TiNb3(PO4)6 in P1 by r2SCAN+U → magnetization 0.024 T
Ti6Co7Ga16 in I4/mmm, No. 139 by r2SCAN meta-GGA → magnetization 0.072 T, spin polarization P at the Fermi energy -60 %
Eu(NH3)2Cl2 in C2/m, No. 12 by r2SCAN+rVV10 → magnetization 0.49 T
KV(HPO3)2 in Cmc21, No. 36 by r2SCAN+U → magnetization 0.15 T
C38H16Cl8O4S4 in P-1, No. 2 by r2SCAN+rVV10 → magnetization 0.00 T
Ni3Cr2O6 in C2/m, No. 12 by r2SCAN+U → magnetization 0.00 T, FM stabilisation energy against the most favourable competing order -4 meV per magnetic atom
Co5Ni4Pt in P1, No. 1 by r2SCAN meta-GGA → magnetization 1.31 T, spin polarization P at the Fermi energy -70 %
HfTiMnFe in P4mm, No. 99 by r2SCAN meta-GGA → magnetization 0.51 T, spin polarization P at the Fermi energy -40 %
Bi4Co6O19 in R3, No. 146 by r2SCAN+U → magnetization 0.30 T, spin polarization P at the Fermi energy -87 %
Sr2MnGaSe5 in Cmc21, No. 36 by r2SCAN+rVV10 → magnetization 0.21 T, spin polarization P at the Fermi energy 100 %
YMoO3 in Pnma, No. 62 by r2SCAN+U → magnetization 0.00 T, FM stabilisation energy against the most favourable competing order -58.8 meV per magnetic atom
MgNi4O5(O2)2 in P2/c, No. 13 by r2SCAN+U → magnetization 0.53 T
MnNi5Zn4 in P4/mmm by r2SCAN meta-GGA → magnetization 0.55 T, spin polarization P at the Fermi energy 1 %
Yb2NiRuO6 in C2/m, No. 12 by r2SCAN+U → magnetization 0.21 T, spin polarization P at the Fermi energy -100 %
Y2Cu2Sn in Immm, No. 71 by r2SCAN meta-GGA → magnetization 0.091 T, spin polarization P at the Fermi energy 12 %
Cs3Pu3SbSe8 in R-3m by r2SCAN+rVV10 → magnetization 0.31 T, spin polarization P at the Fermi energy 100 %